La₄S₃Te₂ in Cmce by r2SCAN+rVV10 => energy above hull 86 meV/atom, cohesive energy 5.65 eV/atom, states at Fermi level 0.24 per eV per atom, unenhanced Sommerfeld coefficient 5.13 mJ/(mol K²), density 6.01 g/cm³, formation energy with spin-orbit coupling -2.182 eV/atom
La3AuGe3 in Imm2 by r2SCAN meta-GGA => energy above hull 46 meV/atom, cohesive energy 4.75 eV/atom, states at Fermi level 0.40 per eV per atom, unenhanced Sommerfeld coefficient 6.58 mJ/(mol K²), density 7.58 g/cm³, formation energy with spin-orbit coupling -0.923 eV/atom
Al₃BaSr₂Zn₆ in P4/mmm by r2SCAN meta-GGA => energy above hull 106 meV/atom, cohesive energy 2.29 eV/atom, states at Fermi level 0.46 per eV per atom, unenhanced Sommerfeld coefficient 12.8 mJ/(mol K²), density 4.73 g/cm³
C₃Ge₃Nb₂V₄ in C2/c by r2SCAN meta-GGA => energy above hull 17 meV/atom, cohesive energy 6.05 eV/atom, states at Fermi level 0.51 per eV per atom, unenhanced Sommerfeld coefficient 14.5 mJ/(mol K²), density 7.07 g/cm³
AlGe₂La₃ in Pnma by r2SCAN meta-GGA => energy above hull 67 meV/atom, cohesive energy 4.66 eV/atom, states at Fermi level 0.57 per eV per atom, unenhanced Sommerfeld coefficient 8.10 mJ/(mol K²), density 5.89 g/cm³
Ga₃Ni₂Sr₃ in C2/m by r2SCAN meta-GGA => energy above hull 47 meV/atom, cohesive energy 3.29 eV/atom, states at Fermi level 0.47 per eV per atom, unenhanced Sommerfeld coefficient 8.80 mJ/(mol K²), density 5.03 g/cm³
CCo₂InMn in P4/mmm by r2SCAN meta-GGA => energy above hull 140 meV/atom, cohesive energy 4.49 eV/atom, states at Fermi level 0.38 per eV per atom, unenhanced Sommerfeld coefficient 4.45 mJ/(mol K²), density 8.24 g/cm³
Sr2Au6GaSn in Pmmn by r2SCAN meta-GGA => energy above hull 45 meV/atom, cohesive energy 3.57 eV/atom, states at Fermi level 0.34 per eV per atom, unenhanced Sommerfeld coefficient 8.0 mJ/(mol K²), density 10.73 g/cm³, formation energy with spin-orbit coupling -0.551 eV/atom
Cu₅NiPd₆ in Cmmm by r2SCAN meta-GGA => energy above hull 5 meV/atom, cohesive energy 4.16 eV/atom, states at Fermi level 0.33 per eV per atom, unenhanced Sommerfeld coefficient 9.5 mJ/(mol K²), density 10.61 g/cm³
Al₆Au₁₂La in R3̄m by r2SCAN meta-GGA => energy above hull 73 meV/atom, cohesive energy 3.90 eV/atom, states at Fermi level 0.24 per eV per atom, unenhanced Sommerfeld coefficient 10.6 mJ/(mol K²), density 12.49 g/cm³, formation energy with spin-orbit coupling -0.408 eV/atom
Ag₂Ca₂Zn in P4/mbm by r2SCAN meta-GGA => energy above hull 87 meV/atom, cohesive energy 2.49 eV/atom, states at Fermi level 0.53 per eV per atom, unenhanced Sommerfeld coefficient 6.25 mJ/(mol K²), density 4.99 g/cm³
HfMnNaS₄ in Cm by r2SCAN meta-GGA => energy above hull 35 meV/atom, cohesive energy 4.63 eV/atom, states at Fermi level 0.18 per eV per atom, unenhanced Sommerfeld coefficient 2.94 mJ/(mol K²), density 4.12 g/cm³, formation energy with spin-orbit coupling -1.415 eV/atom
CaIrY in C2/m by r2SCAN meta-GGA => energy above hull 62 meV/atom, cohesive energy 5.00 eV/atom, states at Fermi level 0.61 per eV per atom, unenhanced Sommerfeld coefficient 4.35 mJ/(mol K²), density 6.68 g/cm³, formation energy with spin-orbit coupling -0.532 eV/atom
Ce₂F₁₂Na₅ in C2/m by r2SCAN+U => energy above hull 56 meV/atom, states at Fermi level 0.56 per eV per atom, unenhanced Sommerfeld coefficient 25.1 mJ/(mol K²), density 3.97 g/cm³
Al₃La₃RuSi₂ in P6̄2m by r2SCAN meta-GGA => energy above hull 58 meV/atom, cohesive energy 4.92 eV/atom, states at Fermi level 0.50 per eV per atom, unenhanced Sommerfeld coefficient 10.62 mJ/(mol K²), density 5.47 g/cm³
La₅O₁₇Ti₅ in Pnnm by r2SCAN meta-GGA => energy above hull 0.0 meV/atom, cohesive energy 7.00 eV/atom, states at Fermi level 0.12 per eV per atom, unenhanced Sommerfeld coefficient 7.6 mJ/(mol K²), density 5.87 g/cm³